Q: What does r2SCAN+rVV10 give for Sr2InBi5 in I4/mmm?
A: The plasma energy is 5.83 eV, the √⟨v_F²⟩ is 8.80 ×10⁵ m/s, the interconnect figure of merit ρλ is 13.6 ×10⁻¹⁶ Ω m², the minimum plasma frequency is 5.49 eV, the highest plasma frequency ωp in any direction is 5.99 eV and the electrical resistivity times electron mean free path (ρ·λ) for transport along the best axis is 13.3 ×10⁻¹⁶ Ω m².

Task: estimate the DFT (r2SCAN) result for HfZrMnCo in F-43m.
Answer: ε2 at 3 eV excluding the intraband (Drude) term 22 and ε2 at 5 eV excluding the intraband (Drude) term 11

Q: What does DFT (r2SCAN) give for PtAu3 in C2/m?
A: The plasma energy is 6.71 eV, the √⟨v_F²⟩ is 8.86 ×10⁵ m/s, the interconnect figure of merit ρλ is 10.2 ×10⁻¹⁶ Ω m², the minimum plasma frequency is 6.42 eV, the highest plasma frequency ωp in any direction is 6.89 eV and the electrical resistivity times electron mean free path (ρ·λ) for transport along the best axis is 8.97 ×10⁻¹⁶ Ω m².

Q: What does PET-OMAD-S (machine-learned potential) give for pseudobrookite MgTi2O5 (-0.8% biaxial strain parallel to (010))?
A: The energy relative to the unstrained structure is 1.244 meV/atom and the mean in-plane stress σ∥ (positive = tensile) is -2.250 GPa.

Task: estimate the hybrid DFT (HSE06) result for C11H12ClNO4 in P-1.
Answer: computed energy band gap 3.20 eV

Task: estimate the DFT (r2SCAN) result for MnNi4Pt in Cmmm.
Answer: plasma energy 5.38 eV, √⟨v_F²⟩ 4.47 ×10⁵ m/s, interconnect figure of merit ρλ 10.1 ×10⁻¹⁶ Ω m², minimum plasma frequency 5.34 eV, highest plasma frequency ωp in any direction 5.41 eV and electrical resistivity times electron mean free path (ρ·λ) for transport along the best axis 9.64 ×10⁻¹⁶ Ω m²

Q: What does DFT (r2SCAN) give for NaCl-type LaO?
A: The computed energy band gap is 0.00 eV.
Measurements on it find a band gap of 0 eV (NaCl type, metallic, no gap).

Task: estimate the vdW-DF-cx result for FePtAl in P63/mmc.
Answer: magnetic moment per atom 0.88 μB/atom

Task: estimate the DFT (r2SCAN) result for Y3GaS6 in Cmc21.
Answer: average QTAIM charge of Y 2.05 e, average QTAIM charge of Ga 1.32 e and average QTAIM charge of S -1.25 e

Task: estimate the r2SCAN+rVV10 result for PtS2 on PbI2.
Answer: interlayer binding energy 10.67 meV Å⁻² and d_int 3.561 Å

Q: What does DFT (r2SCAN) give for NaBiO2 in C2/c?
A: The E_hull is 0.0 meV/atom, the atomisation energy per atom is 3.74 eV per atom, the density is 7.07 g/cc and the spin-orbit-corrected formation energy per atom is -1.385 eV per atom.

Q: What does r2SCAN+rVV10 give for I41/amd YVO4(110) covered by C2/m NbSb2(001)?
A: The shortest distance across the interface is 1.97 Å and the interfacial dipole shift is -1.04 eV.

Q: What does DFT (r2SCAN) give for Zr6NiSn2H10 in P-62c?
A: The real part ε1 of the complex permittivity for 633 nm light is 2.3 and the imaginary dielectric function ε2(633 nm) is 19.

Q: What does r2SCAN+U give for Ag2CrO2(PO4) in C2/m (remark: has imaginary modes; without LO-TO splitting)?
A: The highest phonon wavenumber at q = 0 (without LO–TO splitting) is 1052 cm⁻¹.

Task: estimate the r2SCAN with HSE06 band edges result for the ErAu/β-Ga2O3(100) metal-semiconductor junction (remark: this method failed its lab check; 4f levels left out).
Answer: Schottky barrier height for holes 4.15 eV

Q: What does DFT (PBEsol) give for Al2Si2O7 in P21/c?
A: The conduction-band effective mass is 0.42 m₀.

Task: estimate the SevenNet-0+D3(BJ) (machine-learned potential) result for Rb2LiBi in Cmcm.
Answer: E_f -0.38 eV per atom

Q: What does r2SCAN+rVV10 give for SmPtGeBr7 in P-1 (remark: 4f moments left out)?
A: The magnetic moment per atom is 0.00 μB/atom.

Task: estimate the r2SCAN+U result for CoInF6 in P-1 (remark: without LO-TO splitting).
Answer: highest phonon wavenumber at q = 0 (without LO–TO splitting) 609 cm⁻¹

Task: estimate the hybrid DFT (HSE06) result for AgTaWO6 in R3.
Answer: computed smallest valence-to-conduction band separation at the same k-point 3.20 eV, computed band gap with SOC 3.00 eV and computed minimum direct band gap with spin-orbit coupling 3.15 eV

Task: estimate the DFT (r2SCAN) result for the (0001) Ta2GaC MAX phase surface in P63/mmc (Ga termination above Ta and, on the other side, Ta termination above C).
Answer: surface energy γ̄ (mean of top and bottom surfaces) 2.48 J m-2 and mean surface stress (fxx + fyy)/2 (tension positive) 1.5 N/m

Q: What does hybrid DFT (HSE06) give for Ti2SiC in P4/mmm (+0.5% axial strain in the [100] direction)?
A: The computed energy band gap is 0.00 eV.

Q: What does HSE06+D3(BJ) give for SnSSe in Pmn21?
A: The computed lowest direct bandgap is 1.618 eV.

Task: estimate the r2SCAN+U result for CoTa3(PO4)6 in P1.
Answer: Co magnetic moment 3.14 μ_B

Task: estimate the r2SCAN+rVV10 with HSE06 band edges result for I4/mmm CaO2(001) covered by P41212 TeO2(101).
Answer: valence band discontinuity ΔEv (positive if higher in TeO2) -0.87 eV and conduction band discontinuity ΔEc (positive if higher in TeO2) -1.86 eV

Task: estimate the DFT (r2SCAN) result for the a-Y0.9Nb0.1O0.97N0.42/GaN interface (remark: a learned potential made the glass).
Answer: insulator density 4.791 g/cc and gate dielectric optical permittivity ε_opt 4.496

Task: estimate the r2SCAN+rVV10 and r2SCAN result for Mg(XeF2)2(AsF6)2 in Pbam.
Answer: dimensionless Fröhlich coupling strength for electrons 11.5, hole polaron coupling constant (Froehlich alpha) 15.9 and mean energy of the longitudinal polar phonons 40 meV

Task: estimate the r2SCAN+U result for Mg3FeCr8O16 in P1.
Answer: ratio of bulk to shear moduli (K/G) 2.55, longitudinal speed of sound 7.93 km s⁻¹, shear wave velocity 4.03 km s⁻¹, Debye velocity 4.51 km s⁻¹, Debye temperature θD 615 K and minimum lattice thermal conductivity 1.9 W/mK

Q: What does DFT (r2SCAN) give for Gd3AlVS7 in P63 (at 600 K)?
A: The 100 × F_cubic/F_harmonic at classical thermal displacements is 24, the 4ph percentage of the scattering rate of heat-carrying modes is 9 and the tunnelling contribution as a percentage of thermal conductivity is 22.

Task: estimate the r2SCAN+rVV10 result for Al3SbO6 in P21/m.
Answer: volume 10.9 A^3/atom

Q: What does r2SCAN+SOC give for Hf3Pd4As4 in Pm (remark: The undoped crystal's own electrons and holes change the coefficient by 10 μV/K or more up to 10²⁰ per cm³ at 300 K, up to 10²⁰ at 600 K and up to 10²¹ at 900 K, and the second set's often at heavier doping and lower temperature too. Those values, of which some even have their sign reversed, hang on the overlap, and on giving electrons and holes the same relaxation time. r2SCAN can close a real gap. HSE06 gives these bands no gap)?
A: The undoped electrical conductivity normalised by relaxation time τ (third principal axis, 300 K) is 8.0 ×10¹⁸ per Ω m s, the undoped electrical conductivity normalised by relaxation time τ (third principal axis, 600 K) is 9.7 ×10¹⁸ per Ω m s and the undoped electrical conductivity normalised by relaxation time τ (third principal axis, 900 K) is 11 ×10¹⁸ per Ω m s.

Task: estimate the DFT (r2SCAN) result for NaRuIrP2 in I-4m2.
Answer: E_f -0.69 eV per atom